Cu2Ba3F12 [Pnnm, #58] was studied in r2SCAN shifted to the HSE06 gap, where its refractive index at 589 nm (along a) equals 1.72, its refractive index at 589 nm (along b) equals 1.72 and its refractive index at 589 nm (along c) equals 1.76.
Within r2SCAN+rVV10, the TiN(001)/HfO2(001) (tetragonal zirconia structure) interface (remark: this method failed a lab check: a work of adhesion's change between two substrates) is found to have a work of separation of 0.88 J/m², a work of adhesion (at most twice the metal's surface energy) of 0.88 J/m² and a contact angle of 120 degrees.
Mg2Sn2P3As [C2] was studied in r2SCAN, where its lowest optical phonon at the zone centre (negative if imaginary) equals 83.14 cm⁻¹.
Within r2SCAN+SOC, NbAgS3 [Cmcm, #63] (remark: The undoped crystal's own electrons and holes change the coefficient by 10 μV/K or more up to 10¹⁹ per cm³ at 300 K, up to 10²⁰ at 600 K and up to 10²⁰ at 900 K, and the second set's often at heavier doping and lower temperature too. Those values hang on the overlap, and on giving electrons and holes the same relaxation time. r2SCAN can close a real gap. HSE06 gives these bands a gap of 0.29 eV) is found to have a undoped Seebeck coefficient (300 K) of 18 μV/K, a undoped Seebeck coefficient (600 K) of 22 μV/K and a undoped Seebeck coefficient (900 K) of 25 μV/K.
Within r2SCAN+rVV10, Y6AlTe3Se2 [C2/m] is found to have an interband ε2 (0.5 eV) of 29, an interband ε2 (0.75 eV) of 14, an interband ε2 (1 eV) of 15, an interband ε2 (1.25 eV) of 16, an interband ε2 (1.5 eV) of 11 and an interband ε2 (2 eV) of 7.5.
Within r2SCAN+SOC, Cu3Pt6WMo2 [Cmmm, #65] (-2% biaxial strain parallel to (001)) is found to have a density of states within about 0.4 eV of the Fermi level of 0.515 states/eV per atom.
Cu2BaTe2 [I4/mmm, #139] was studied in r2SCAN+rVV10, where its nearest neighbours (Cu–Te) equals 2.65 Å and its nearest neighbours (Ba–Te) equals 3.57 Å.
Within r2SCAN, MoZnBa2N4 [Pmmn, #59] is found to have an energy above hull of 23 meV/atom, a cohesive energy of 4.61 eV/atom and a density of 5.88 g/cm³.
AlAcSrS4 [P21/m, #11] was studied in r2SCAN+rVV10, where its quadrupole coupling size (Al) equals 2.66 MHz, its highest NQR line (Al) equals 0.769 MHz, its field gradient Vzz (Ac) equals -22.6 ×10²¹ V/m² and its field gradient's asymmetry (Ac) equals 0.68.
Within r2SCAN+rVV10, C4H3KN2O4 [C2/c, #15] is found to have a mean Bader charge (K) of 0.90 e, a mean Bader charge (C) of 0.69 e, a mean Bader charge (O) of -0.96 e, a mean Bader charge (N) of -0.02 e and a mean Bader charge (H) of 0.07 e.
Within r2SCAN, Pd2BaSbP [I4/mmm, #139] is found to have a colour CIELAB (L*) of 69, a colour CIELAB (a*) of 3, a colour CIELAB (b*) of 4 and a colour CIELAB (C*) of 5.
Within HSE06, In2ScYN4 [P4mm, #99] (-3% [001] uniaxial strain, lateral dimensions fixed) is found to have a calculated smallest direct gap of 1.733 eV.
Within r2SCAN, IrRh2ScB [P4/mmm, #123] is found to have a bulk modulus of 228 GPa.
NpSe4Br6 [P-1, #2] was studied in r2SCAN+rVV10, where its electron mass (at 5° from c) equals 0.54 m_e, its electron mass (at 4° from a) equals 2.6 m_e and its electron mass (at 5° from the normal to the ac plane) equals 16 m_e.
CuYbAs2(100) surface [P4/nmm, #129] (film 9.7 angstroms in thickness) was studied in BLYP, where its work function equals 3.90 eV.
Within r2SCAN, Zn2P2S7 [C2, #5] (remark: signs depend on the cell's orientation) is found to have a Pockels coefficient (r41) of -1.14 pm/V and a Pockels coefficient (r52) of -0.65 pm/V.
Cr2AlSe4 [Fd-3m, #227] was studied in r2SCAN, where its field gradient Vzz (Al) equals 0.00 ×10²¹ V/m², its field gradient Vzz (Cr) equals -0.23 ×10²¹ V/m², its field gradient's asymmetry (Cr) equals 0.00, its quadrupole coupling size (Cr) equals 0.821 MHz, its highest NQR line (Cr) equals 0.411 MHz and its field gradient Vzz (Se) equals 13.2 ×10²¹ V/m².
FeTe2O5Br [P21/c, #14] was studied in PBE+D3 (remark: D3 may have made this false), where its spin moment of Fe equals 3.64 μB. Experiment gives it an ordered moment of 4.02 μB (single crystal, for Fe, amplitude of incommensurate modulated moment, combined 1.8 K and 5 K data, neutron diffraction).
Within r2SCAN+U, Fe2V(PO4)3 [C2/c] (at 300 K) is found to have a lattice thermal conductivity within one 100 nm grain (a) of 2.0 W/(m K), a lattice thermal conductivity within one 100 nm grain (b) of 2.1 W/(m K) and a lattice thermal conductivity within one 100 nm grain (c) of 2.0 W/(m K).
Within r2SCAN, AlPd6Sc5 [Immm, #71] is found to have a resistivity times mean free path along worst axis of 14.4 ×10⁻¹⁶ Ω m².
Within PET-OMat-S (machine-learned potential), Sc2IrCo [P4/mmm] (P4/mmm order with 33% unlike pairs) is found to have a volume of 16.1 Å³/atom.
AuCuPd2 [P4/mmm, #123] was studied in r2SCAN, where its electrons per atom (filled shells, Pd 4d) equals 9.4, its band centre from the Fermi level (filled shells, Pd 4d) equals -2.26 eV, its electrons per atom (filled shells, Cu 3d) equals 9.8, its band centre from the Fermi level (filled shells, Cu 3d) equals -2.07 eV, its electrons per atom (filled shells, Au 5d) equals 9.7 and its band centre from the Fermi level (filled shells, Au 5d) equals -4.07 eV.
CrNaRb2Cl6 [Fm-3m, #225] was studied in r2SCAN+U+rVV10, where its mean electron effective mass equals 1.80 m_e.
Within HSE06, Ti-site Mg paired with Ti-site Al in anatase TiO2 [I41/amd, #141] is found to have a binding energy (positive if they attract) (Fermi level at mid-gap) of -0.14 eV and a binding energy (positive if they attract) (Fermi level at the conduction band's bottom) of -0.14 eV.